{"compound": "Ga4Co3Mn", "space_group": "P4/mmm", "method": "r²SCAN", "site-resolved magnetic moment (Mn) [μ_B]": 3.19}
{"compound": "NiO", "space_group": "Fm-3m", "system": "(110) surface, ending in NiO over NiO, from the bulk band edges", "lab value": "NiO (Fm-3m): surface ionisation energy = 5.4 eV", "method": "HSE", "valence band maximum below the vacuum level [eV]": 6.15}
{"compound": "AlSc3Te6", "space_group": "Cmc21", "method": "r2SCAN+rVV10", "shortest Al–Te bond length [Å]": 2.60, "shortest Sc–Te bond length [Å]": 2.91}
{"compound": "Zn2RuY", "space_group": "I4/mmm", "method": "rev-vdW-DF2", "density of states N(E) averaged over approximately EF ± 0.2 eV [states/eV per atom]": 0.366, "mean Fermi speed [10⁵ m/s]": 6.140}
{"compound": "Mg6Ir", "space_group": "Cmcm", "method": "r²SCAN", "Bader volume averaged over Mg sites [Å3]": 10.5, "Bader volume averaged over Ir sites [Å3]": 65.5}
{"compound": "BaCsF3", "space_group": "C2/c", "method": "HSE", "calculated energy band gap [eV]": 7.59}
{"compound": "CdCu2SiO4", "space_group": "I-4", "system": "(001) surface plane", "method": "r²SCAN", "surface formation energy [J/m^2]": 0.16}
{"compound": "Li3MnSiO4(CO3)", "space_group": "P21/m", "method": "r2SCAN+U", "electric field gradient (EFG) Vzz at manganese nuclei [×10²¹ V/m²]": -2.45, "(Vxx − Vyy)/Vzz at the Mn site": 0.30, "magnitude of CQ(Mn) [MHz]": 19.6, "highest Mn NQR frequency [MHz]": 5.77, "electric field gradient (EFG) Vzz at silicon nuclei [×10²¹ V/m²]": 1.83, "(Vxx − Vyy)/Vzz at the Si site": 0.17}
{"compound": "GaHf3N5", "space_group": "Pm", "method": "r²SCAN", "crystal density [g/cm^3]": 9.75, "decomposition energy ΔEd (compound minus competing phases) [meV per atom]": 93, "crystal binding energy relative to isolated atoms [eV/atom]": 6.61}
{"compound": "ordered ScIn0.2Al0.8", "space_group": "P4/mmm", "method": "r²SCAN", "free-carrier plasma energy without interband screening [eV]": 3.01, "lowest of the three principal unscreened plasma energies [eV]": 2.16, "energy of the lowest-lying plasmon [eV]": 14.07, "quasi-static Q_LSPR (−ε1/ε2) at 633 nm": 0.10, "solar absorptivity of the opaque material [%]": 43, "luminous transmittance T_lum for a 10 nm thin film [%]": 19}
{"compound": "CuRh9Cr2", "space_group": "P4/mmm", "method": "r²SCAN", "atomic volume [Å^3/atom]": 13.4}
{"compound": "PtSeS on PdSe2", "method": "r2SCAN+rVV10", "binding energy Eb [meV Å⁻²]": 15.8, "interlayer spacing [Å]": 3.16, "interface dipole energy [eV]": 0.200}
{"compound": "Fe8Ta3Zr", "space_group": "R3m", "method": "r²SCAN", "plasma frequency ωp [eV]": 3.22, "r.m.s. Fermi speed [×10⁵ m/s]": 2.53, "ρ0λ product [×10⁻¹⁶ Ω m²]": 13.4, "minimum plasma frequency [eV]": 2.84, "largest principal value of ωp [eV]": 3.40, "best-axis ρλ [×10⁻¹⁶ Ω m²]": 12.0}
{"compound": "Mg6S5Se", "space_group": "C2/m", "method": "HSE", "E_f [eV/atom]": -1.53}
{"compound": "Zn2Sr2O2SeS", "space_group": "P3m1", "system": "free holes", "method": "r2SCAN + spin-orbit coupling", "maximum S²σ/τ at 300 K [×10¹⁰ W/(m K² s)]": 3.9, "maximum S²σ/τ at 600 K [×10¹⁰ W/(m K² s)]": 10, "maximum S²σ/τ at 900 K [×10¹⁰ W/(m K² s)]": 17}
{"compound": "ScMnF7", "space_group": "P21", "method": "HSE", "maximum absolute local magnetic moment on Mn (atomic-sphere integration) [μ_B]": 2.45}
{"compound": "Ir3ErB2", "space_group": "P6/mmm", "system": "(20-21) surface plane", "method": "r²SCAN", "WF [eV]": 4.40}
{"compound": "KYTe2O6", "space_group": "Pnma", "system": "structure relaxed at the r²SCAN level", "method": "G₀W₀@r2SCAN", "calculated lowest direct bandgap [eV]": 5.30}
{"compound": "P63/mmc WS2(0001) on R-3m SrNiF6(11-20)", "method": "r2SCAN+rVV10 with HSE06 band edges", "valence band step from the substrate to the film [eV]": 3.11, "conduction band step from the substrate to the film [eV]": 0.78}
{"compound": "MnCsSe2", "space_group": "Immm", "method": "HSE", "calculated energy band gap [eV]": 0.55}
{"compound": "ordered SnS1.5Te0.5", "space_group": "P3m1", "system": "under uniaxial strain of -3% in the [1-100] direction", "method": "SCAN", "density of states N(E) averaged over approximately EF ± 0.2 eV [states/eV per atom]": 0.269}
{"compound": "NiLiGeO4", "space_group": "Imma", "method": "r2SCAN+U", "Curie temp. [K]": 50, "mean-field ordering temperature [K]": 63, "θCW [K]": 63, "energy span of the magnon dispersion [meV]": 61, "spin-wave stiffness constant D [meV Å²]": 141, "exchange stiffness constant [pJ/m]": 0.84}
{"compound": "MnYSi2", "space_group": "P21/m", "method": "r²SCAN", "elastic tensor component C11 [GPa]": 217, "elastic tensor component C12 [GPa]": 41.6, "elastic tensor component C13 [GPa]": 41.5, "elastic tensor component C22 [GPa]": 192, "elastic tensor component C23 [GPa]": 66.6, "elastic tensor component C33 [GPa]": 181}
{"compound": "YB", "space_group": "R-3m", "method": "r²SCAN", "phonon energy at which the cumulative resistivity at 77 K reaches 50% of its total [meV]": 17}
{"compound": "Cr2Ga4O9", "space_group": "P-3c1", "method": "r2SCAN+U", "√⟨u²⟩ per Cartesian component for Ga at 298 K [Å]": 0.058, "√⟨u²⟩ per Cartesian component for Cr at 298 K [Å]": 0.053, "√⟨u²⟩ per Cartesian component for O at 298 K [Å]": 0.064}
{"compound": "UCsOBr4", "space_group": "C2/m", "method": "r2SCAN+rVV10", "shortest U–O bond length [Å]": 2.06, "shortest U–Br bond length [Å]": 2.72, "shortest Cs–Br bond length [Å]": 3.60}
{"compound": "AgCo3TaTi", "space_group": "R3m", "method": "HSE", "density of states N(E) averaged over approximately EF ± 0.2 eV [states/eV per atom]": 0.394, "spin polarization ratio near the Fermi energy [%]": 44.19, "maximum spin magnetic moment on a single atom [μ_B]": 2.020}
{"compound": "GaTi4SbN2", "space_group": "P-6m2", "method": "r²SCAN", "saturation magnetization [T]": 0.049, "P(EF) [%]": 6}
{"compound": "antifluorite dimagnesium carbide", "system": "(110) surface plane, 15.3 Å thick film", "method": "GGA-PBEsol", "E_vac − E_CBM [eV]": 3.38}
{"compound": "AlNiU", "space_group": "P-62m", "method": "r²SCAN", "Bader volume averaged over U sites [Å3]": 21.2, "Bader volume averaged over Ni sites [Å3]": 19.7, "Bader volume averaged over Al sites [Å3]": 11.9}
{"compound": "GdCBr", "space_group": "C2/m", "method": "r2SCAN+rVV10", "Bader partial charge averaged over Gd sites [e]": 1.80, "Bader partial charge averaged over C sites [e]": -1.09, "Bader partial charge averaged over Br sites [e]": -0.71}
{"compound": "Nd2Rh3Al9", "space_group": "Cmcm", "method": "r2SCAN, with independent particles", "k_film(365 nm)": 2.81, "film refractive index at 365 nm": 2.96}